A15 Zr<sub>3</sub>Sn by a learned potential, quasi-harmonic to first order, on a structure that the potential relaxed and DFT didn't -> direction-averaged linear CTE at 300 K (MLIP) 9.9 10⁻⁶/K, MLIP-predicted mean CLTE, 300 K to 1000 K 10.1 10⁻⁶/K, Grüneisen γ (300 K, ML potential) 1.78, (∂P/∂T)_V at 300 K from a machine-learned interatomic potential 3.25 MPa/K, a-axis CTE at 300 K (MLIP) 9.9 10⁻⁶/K, linear thermal expansion coefficient along the b axis at 300 K from a machine-learned potential 9.9 10⁻⁶/K
MnSnO4 [P2/c] by PET-OMat, quasi-harmonic to first order (on a structure that the potential relaxed and DFT didn't) -> direction-averaged linear CTE at 300 K (MLIP) 6.9 10⁻⁶/K, MLIP-predicted mean CLTE, 300 K to 1000 K 8.8 10⁻⁶/K, Grüneisen γ (300 K, ML potential) 1.21
TmTl7 [Fm-3m] by PET-OMat, quasi-harmonic to first order, on a structure that the potential relaxed and DFT didn't -> direction-averaged linear CTE at 300 K (MLIP) 32.0 10⁻⁶/K, Grüneisen γ (300 K, ML potential) 2.15, (∂P/∂T)_V at 300 K from a machine-learned interatomic potential 3.05 MPa/K, a-axis CTE at 300 K (MLIP) 32.0 10⁻⁶/K, linear thermal expansion coefficient along the b axis at 300 K from a machine-learned potential 32.0 10⁻⁶/K, thermal expansion coefficient along the c axis at 300 K from a machine-learned potential 32.0 10⁻⁶/K
Ag2 Mg1 Pd4 Pr2 [C2/m] by a learned potential, quasi-harmonic to first order, on a structure that the potential relaxed and DFT didn't -> direction-averaged linear CTE at 300 K (MLIP) 15.5 10⁻⁶/K, MLIP-predicted mean CLTE, 300 K to 1000 K 15.8 10⁻⁶/K, Grüneisen γ (300 K, ML potential) 2.10, (∂P/∂T)_V at 300 K from a machine-learned interatomic potential 4.39 MPa/K
Cd2 In1 Pd2 [P4/mbm] by PET-OMAD, quasi-harmonic to first order (on a structure that the potential relaxed and DFT didn't) -> direction-averaged linear CTE at 300 K (MLIP) 19.3 10⁻⁶/K, a-axis CTE at 300 K (MLIP) -4.0 10⁻⁶/K, linear thermal expansion coefficient along the b axis at 300 K from a machine-learned potential -4.0 10⁻⁶/K, thermal expansion coefficient along the c axis at 300 K from a machine-learned potential 66.0 10⁻⁶/K
Cr1 Li1 Ni2 O4 [I4/mmm] by a learned potential, quasi-harmonic to first order, on a structure that the potential relaxed and DFT didn't -> direction-averaged linear CTE at 300 K (MLIP) 9.7 10⁻⁶/K, MLIP-predicted mean CLTE, 300 K to 1000 K 11.6 10⁻⁶/K, Grüneisen γ (300 K, ML potential) 1.48, (∂P/∂T)_V at 300 K from a machine-learned interatomic potential 5.36 MPa/K, a-axis CTE at 300 K (MLIP) 7.3 10⁻⁶/K, linear thermal expansion coefficient along the b axis at 300 K from a machine-learned potential 7.3 10⁻⁶/K
P3 Pd5 Tl1 [Cmcm] by a learned potential, quasi-harmonic to first order, on a structure that the potential relaxed and DFT didn't -> direction-averaged linear CTE at 300 K (MLIP) 13.7 10⁻⁶/K, Grüneisen γ (300 K, ML potential) 2.20, (∂P/∂T)_V at 300 K from a machine-learned interatomic potential 5.10 MPa/K, a-axis CTE at 300 K (MLIP) 1.8 10⁻⁶/K, linear thermal expansion coefficient along the b axis at 300 K from a machine-learned potential 17.9 10⁻⁶/K, thermal expansion coefficient along the c axis at 300 K from a machine-learned potential 21.3 10⁻⁶/K
Al1 B2 Ir5 Zn2 [P4/mbm] by a learned potential, quasi-harmonic to first order, on a structure that the potential relaxed and DFT didn't -> direction-averaged linear CTE at 300 K (MLIP) 8.7 10⁻⁶/K, MLIP-predicted mean CLTE, 300 K to 1000 K 9.4 10⁻⁶/K, Grüneisen γ (300 K, ML potential) 2.23, (∂P/∂T)_V at 300 K from a machine-learned interatomic potential 6.45 MPa/K, a-axis CTE at 300 K (MLIP) 9.6 10⁻⁶/K, linear thermal expansion coefficient along the b axis at 300 K from a machine-learned potential 9.6 10⁻⁶/K
Ca1 Ge1 Os1 Si1 [Cmcm] by PET-OMAD, quasi-harmonic to first order (on a structure that the potential relaxed and DFT didn't) -> direction-averaged linear CTE at 300 K (MLIP) 11.7 10⁻⁶/K, Grüneisen γ (300 K, ML potential) 1.59, a-axis CTE at 300 K (MLIP) 19.4 10⁻⁶/K, linear thermal expansion coefficient along the b axis at 300 K from a machine-learned potential 16.5 10⁻⁶/K, thermal expansion coefficient along the c axis at 300 K from a machine-learned potential -0.8 10⁻⁶/K
Cu1 P2 Pd1 Tb1 [I-4m2] by a learned potential, quasi-harmonic to first order, on a structure that the potential relaxed and DFT didn't -> direction-averaged linear CTE at 300 K (MLIP) 16.6 10⁻⁶/K, Grüneisen γ (300 K, ML potential) 2.70, (∂P/∂T)_V at 300 K from a machine-learned interatomic potential 6.60 MPa/K, a-axis CTE at 300 K (MLIP) 13.7 10⁻⁶/K, linear thermal expansion coefficient along the b axis at 300 K from a machine-learned potential 13.7 10⁻⁶/K, thermal expansion coefficient along the c axis at 300 K from a machine-learned potential 22.3 10⁻⁶/K
B1 Nd1 O3 [Pnma] by a learned potential, quasi-harmonic to first order, on a structure that the potential relaxed and DFT didn't -> direction-averaged linear CTE at 300 K (MLIP) 11.4 10⁻⁶/K, Grüneisen γ (300 K, ML potential) 1.70, (∂P/∂T)_V at 300 K from a machine-learned interatomic potential 4.04 MPa/K, a-axis CTE at 300 K (MLIP) 18.2 10⁻⁶/K, linear thermal expansion coefficient along the b axis at 300 K from a machine-learned potential 9.1 10⁻⁶/K, thermal expansion coefficient along the c axis at 300 K from a machine-learned potential 6.9 10⁻⁶/K
B2 Cr1 O6 Sr2 [C2/m] by a learned potential, quasi-harmonic to first order, on a structure that the potential relaxed and DFT didn't -> direction-averaged linear CTE at 300 K (MLIP) 14.5 10⁻⁶/K, MLIP-predicted mean CLTE, 300 K to 1000 K 15.7 10⁻⁶/K, Grüneisen γ (300 K, ML potential) 1.53, (∂P/∂T)_V at 300 K from a machine-learned interatomic potential 3.68 MPa/K
Na2 O5 Sn1 Sr2 [C2] by a learned potential, quasi-harmonic to first order, on a structure that the potential relaxed and DFT didn't -> direction-averaged linear CTE at 300 K (MLIP) 11.8 10⁻⁶/K, MLIP-predicted mean CLTE, 300 K to 1000 K 13.1 10⁻⁶/K, Grüneisen γ (300 K, ML potential) 1.12, (∂P/∂T)_V at 300 K from a machine-learned interatomic potential 2.66 MPa/K
Hg1 K2 Sn1 Te4 [I-42m] by PET-OMAD, quasi-harmonic to first order (on a structure that the potential relaxed and DFT didn't) -> direction-averaged linear CTE at 300 K (MLIP) 33.4 10⁻⁶/K, Grüneisen γ (300 K, ML potential) 1.50, a-axis CTE at 300 K (MLIP) 32.2 10⁻⁶/K, linear thermal expansion coefficient along the b axis at 300 K from a machine-learned potential 32.2 10⁻⁶/K, thermal expansion coefficient along the c axis at 300 K from a machine-learned potential 35.8 10⁻⁶/K
Nb1 Zr1 [P4/nmm] by PET-OMAD, quasi-harmonic to first order (on a structure that the potential relaxed and DFT didn't) -> direction-averaged linear CTE at 300 K (MLIP) 9.4 10⁻⁶/K, MLIP-predicted mean CLTE, 300 K to 1000 K 9.6 10⁻⁶/K, Grüneisen γ (300 K, ML potential) 1.38, a-axis CTE at 300 K (MLIP) 14.3 10⁻⁶/K, linear thermal expansion coefficient along the b axis at 300 K from a machine-learned potential 14.3 10⁻⁶/K, thermal expansion coefficient along the c axis at 300 K from a machine-learned potential -0.4 10⁻⁶/K
O6 Ta1 Ti1 Y1 [P312] by PET-OMAD, quasi-harmonic to first order (on a structure that the potential relaxed and DFT didn't) -> direction-averaged linear CTE at 300 K (MLIP) 6.7 10⁻⁶/K, MLIP-predicted mean CLTE, 300 K to 1000 K 7.9 10⁻⁶/K, a-axis CTE at 300 K (MLIP) 5.8 10⁻⁶/K, linear thermal expansion coefficient along the b axis at 300 K from a machine-learned potential 5.8 10⁻⁶/K, thermal expansion coefficient along the c axis at 300 K from a machine-learned potential 8.4 10⁻⁶/K
Y2S3 [R-3c] by PET-OMat, quasi-harmonic to first order (on a structure that the potential relaxed and DFT didn't) -> direction-averaged linear CTE at 300 K (MLIP) 8.8 10⁻⁶/K, MLIP-predicted mean CLTE, 300 K to 1000 K 9.4 10⁻⁶/K, Grüneisen γ (300 K, ML potential) 1.20, a-axis CTE at 300 K (MLIP) 8.5 10⁻⁶/K, linear thermal expansion coefficient along the b axis at 300 K from a machine-learned potential 8.5 10⁻⁶/K, thermal expansion coefficient along the c axis at 300 K from a machine-learned potential 9.5 10⁻⁶/K
Ca1 Pd1 Tl1 [P-62m] by PET-OMAD, quasi-harmonic to first order, on a structure that the potential relaxed and DFT didn't -> direction-averaged linear CTE at 300 K (MLIP) 14.4 10⁻⁶/K, a-axis CTE at 300 K (MLIP) 20.8 10⁻⁶/K, linear thermal expansion coefficient along the b axis at 300 K from a machine-learned potential 20.8 10⁻⁶/K, thermal expansion coefficient along the c axis at 300 K from a machine-learned potential 1.5 10⁻⁶/K
skutterudite SrRu<sub>4</sub>Sb<sub>12</sub> by a learned potential, quasi-harmonic to first order, on a structure that the potential relaxed and DFT didn't -> direction-averaged linear CTE at 300 K (MLIP) 8.7 10⁻⁶/K, MLIP-predicted mean CLTE, 300 K to 1000 K 9.0 10⁻⁶/K, Grüneisen γ (300 K, ML potential) 1.60, (∂P/∂T)_V at 300 K from a machine-learned interatomic potential 2.70 MPa/K, a-axis CTE at 300 K (MLIP) 8.7 10⁻⁶/K, linear thermal expansion coefficient along the b axis at 300 K from a machine-learned potential 8.7 10⁻⁶/K
ZrTa6B4C5 [R-3m] by a learned potential, quasi-harmonic to first order, on a structure that the potential relaxed and DFT didn't -> direction-averaged linear CTE at 300 K (MLIP) 5.3 10⁻⁶/K, MLIP-predicted mean CLTE, 300 K to 1000 K 6.5 10⁻⁶/K, Grüneisen γ (300 K, ML potential) 1.79, (∂P/∂T)_V at 300 K from a machine-learned interatomic potential 4.94 MPa/K, a-axis CTE at 300 K (MLIP) 5.2 10⁻⁶/K, linear thermal expansion coefficient along the b axis at 300 K from a machine-learned potential 5.2 10⁻⁶/K
Cu1 Pb3 Zr5 [P6<sub>3</sub>/mcm] by a learned potential, quasi-harmonic to first order, on a structure that the potential relaxed and DFT didn't -> direction-averaged linear CTE at 300 K (MLIP) 10.0 10⁻⁶/K, MLIP-predicted mean CLTE, 300 K to 1000 K 10.2 10⁻⁶/K, Grüneisen γ (300 K, ML potential) 1.83, (∂P/∂T)_V at 300 K from a machine-learned interatomic potential 3.42 MPa/K, a-axis CTE at 300 K (MLIP) 7.7 10⁻⁶/K, linear thermal expansion coefficient along the b axis at 300 K from a machine-learned potential 7.7 10⁻⁶/K
B4 Be1 Ni4 [P-4m2] by a learned potential, quasi-harmonic to first order, on a structure that the potential relaxed and DFT didn't -> direction-averaged linear CTE at 300 K (MLIP) 9.7 10⁻⁶/K, MLIP-predicted mean CLTE, 300 K to 1000 K 11.6 10⁻⁶/K, Grüneisen γ (300 K, ML potential) 1.70, (∂P/∂T)_V at 300 K from a machine-learned interatomic potential 6.46 MPa/K, a-axis CTE at 300 K (MLIP) 7.1 10⁻⁶/K, linear thermal expansion coefficient along the b axis at 300 K from a machine-learned potential 7.1 10⁻⁶/K
Cu2 Zr1 [P6/mmm] by a learned potential, quasi-harmonic to first order, on a structure that the potential relaxed and DFT didn't -> direction-averaged linear CTE at 300 K (MLIP) 16.5 10⁻⁶/K, Grüneisen γ (300 K, ML potential) 2.31, (∂P/∂T)_V at 300 K from a machine-learned interatomic potential 6.02 MPa/K, a-axis CTE at 300 K (MLIP) 2.6 10⁻⁶/K, linear thermal expansion coefficient along the b axis at 300 K from a machine-learned potential 2.6 10⁻⁶/K, thermal expansion coefficient along the c axis at 300 K from a machine-learned potential 44.2 10⁻⁶/K
ScAs [Fm-3m] by PET-OMat, quasi-harmonic to first order (on a structure that the potential relaxed and DFT didn't) -> direction-averaged linear CTE at 300 K (MLIP) 12.0 10⁻⁶/K, MLIP-predicted mean CLTE, 300 K to 1000 K 12.7 10⁻⁶/K, Grüneisen γ (300 K, ML potential) 1.58, a-axis CTE at 300 K (MLIP) 12.0 10⁻⁶/K, linear thermal expansion coefficient along the b axis at 300 K from a machine-learned potential 12.0 10⁻⁶/K, thermal expansion coefficient along the c axis at 300 K from a machine-learned potential 12.0 10⁻⁶/K